Calculated properties

| Crystal | Space group | Theory | Result |
|---|---|---|---|
| tetragonal V4Rh5Zn | P4/mmm | r2SCAN | n(V 3d) per atom summed over filled states 3.8; occupied V 3d band center relative to the Fermi level -2.21 eV; n(Rh 4d) per atom summed over filled states 8.3; occupied Rh 4d band center relative to the Fermi level -3.16 eV; n(Zn 3d) per atom summed over filled states 10; occupied Zn 3d band center relative to the Fermi level -7.17 eV |
| Zr2Nb4C3As3 | C2/c | r2SCAN | n(Zr 4d) per atom summed over filled states 3.0; n(Nb 4d) per atom summed over filled states 4.1; occupied Nb 4d band center relative to the Fermi level -3.40 eV; n(C 2p) per atom summed over filled states 3.2; occupied C 2p band center relative to the Fermi level -4.12 eV; n(As 4s) per atom summed over filled states 1.5 |
| trigonal CsTc(SO4)2 | P-3 | r2SCAN | n(O 2p) per atom summed over filled states 4.7; occupied O 2p band center relative to the valence band maximum -5.73 eV |
| tetragonal EuZnCl4 | I41/a | r²SCAN+rVV10 | n(Cl 3p) per atom summed over filled states 5.5; occupied Cl 3p band center relative to the valence band maximum -5.32 eV |